Simulation summary

Q: What does DFT (r2SCAN) give for Nd3Na2Te2Se3 (R3m)?
A: The conventional cell volume (hexagonal axes) is 884.1 Å³, the number of atoms in the cell is 30 and the volume per atom is 29.47 Å³.

Q: What does SevenNet-l3i5 (machine-learned potential) give for CdHgSeTe (Pmn21)?
A: The conventional cell volume (8 atoms) is 267.3 Å³ and the volume per atom is 33.42 Å³.

Task: estimate the DFT-PBEsol result for AgS2 (Pa-3).
Answer: conventional cell volume 227.3 Å³ and number of formula units Z 4

Task: estimate the r2SCAN+D3(BJ) result for OsRbOBr4 (C2/m).
Answer: conventional cell volume 368.3 Å³, number of formula units Z 2 and volume per atom 26.30 Å³

Q: What does DFT-PBEsol give for Ga5Al2P4As3 (R3m)?
A: The conventional cell volume (hexagonal axes) is 892.6 Å³ and the number of formula units Z is 3.

Q: What does DFT-PBEsol give for GaB6As5Sb2 (R3m)?
A: The conventional cell volume (hexagonal axes) is 673.5 Å³ and the number of formula units Z is 3.

Task: estimate the DFT-PBEsol result for NbTa3N4 (C2).
Answer: conventional cell volume 170.5 Å³ and number of atoms in the cell 16

Q: What does rVV10 give for Mn2CuCrO4F4 (Immm) (remark: doubtful: the cell isn't fully relaxed)?
A: The conventional cell volume (24 atoms) is 264.7 Å³ and the volume per atom is 11.03 Å³.